crystal; space group; theory; remark; result
Co4Al4Si3Ge; I4mm; r²SCAN; -; "unit cell volume 318.1 Å³; number of formula units Z 2"
Hg2GaAlO4; P-3m1; SevenNet-l3i5 (machine-learned potential); -; "unit cell volume 104.7 Å³; number of formula units Z 1"
CO2-III; Cmce, orthorhombic; PBEsol+D3; -; "unit cell volume (Z = 4) 157.5 Å³; volume per atom 13.13 Å³"
Ta14Te11Se15; R3; r²SCAN; -; "unit cell volume (hexagonal axes) 2862 Å³; number of atoms in the cell 120"
MgCuAs; P63/mmc, hexagonal; PBEsol; -; "unit cell volume 100.8 Å³; number of atoms in the cell 6"
HgInSbTe; Pmm2; r2SCAN+rVV10; -; unit cell volume (4 atoms) 140.1 Å³
Mo2SSe2Te; P3m1; LDA; -; "unit cell volume 120.6 Å³; number of atoms in the cell 6; volume per atom 20.10 Å³"
Mn2Co3Ge; P63/mmc, hexagonal; SevenNet-0 (machine-learned potential); -; "unit cell volume 151.4 Å³; number of formula units Z 2; volume per atom 12.62 Å³"
Mn2InP2; Cmmm, orthorhombic; BEEF-vdW; "not the ground state; doubtful"; "unit cell volume 182.4 Å³; number of formula units Z 2"
Rb3NiH6; Fm-3m, cubic; PET-OMat-S (machine-learned potential); -; "unit cell volume 660.1 Å³; number of atoms in the cell 40; volume per atom 16.50 Å³"
In3GaPAs3; P3m1; optB88-vdW; -; "unit cell volume 221.0 Å³; number of formula units Z 1"
Ni2RuSe6; P21/c, monoclinic; r²SCAN; -; unit cell volume (18 atoms) 333.9 Å³
Ti2Te3; R-3, rhombohedral; PBEsol; -; "unit cell volume (hexagonal axes) 715.0 Å³; number of atoms in the cell 30; volume per atom 23.83 Å³"
hexagonal HfB2; -; HSE06; -; unit cell volume (3 atoms) 29.60 Å³
CaF2; P42/mnm, tetragonal; HSE06; -; "unit cell volume 96.35 Å³; number of atoms in the cell 6; volume per atom 16.06 Å³"
Sr4AsSbBr2; P2/m, monoclinic; HSE06; -; "unit cell volume 283.7 Å³; number of atoms in the cell 8; volume per atom 35.46 Å³"
Ni5O6; C2/m, monoclinic; r2SCAN+U; -; "unit cell volume 211.2 Å³; number of atoms in the cell 22"
NiB; P42/nmc, tetragonal; r²SCAN; -; unit cell volume (Z = 8) 126.6 Å³
ordered CdSe0.25Te0.75; I-42m, tetragonal; PBEsol; -; "unit cell volume 520.9 Å³; number of atoms in the cell 16"
CaNi6Ge4; P-6m2, hexagonal; r²SCAN; -; "unit cell volume (11 atoms) 148.4 Å³; volume per atom 13.49 Å³"
VSe; Pnma; r²SCAN; -; unit cell volume (8 atoms) 127.6 Å³
Ca2NH; P-3m1, trigonal; PBE+D3(BJ); -; "unit cell volume 62.48 Å³; number of formula units Z 1"
Mg14SiSb; P-6m2; r²SCAN; -; unit cell volume (Z = 1) 348.5 Å³
RbNiIO6; P312; PBE; -; unit cell volume (Z = 1) 143.7 Å³
RhRu7; Fm-3m, cubic; PBEsol; -; unit cell volume (Z = 4) 427.9 Å³
Sc2Cu2Ga; P4/mbm, tetragonal; r²SCAN; -; "unit cell volume 168.4 Å³; number of atoms in the cell 10"
ordered Hf0.5Ti0.5Sb0.5P0.5; P63mc, hexagonal; PET-OMat-S (machine-learned potential); -; "unit cell volume 155.6 Å³; number of atoms in the cell 8; volume per atom 19.45 Å³"
Zr4Nb2C3P3; C2/c, monoclinic; r²SCAN; -; unit cell volume (Z = 4) 719.5 Å³
Mn7Al12; P-1, triclinic; r²SCAN; -; unit cell volume (Z = 1) 276.1 Å³
BaCu8As4; I4/m, tetragonal; r2SCAN+rVV10; -; unit cell volume (Z = 2) 421.5 Å³
CsCO2N5; C2/c; r²SCAN; -; "unit cell volume 1133 Å³; number of atoms in the cell 72"
K3NCl6; C2/m; r²SCAN; -; "unit cell volume 1187 Å³; number of formula units Z 4"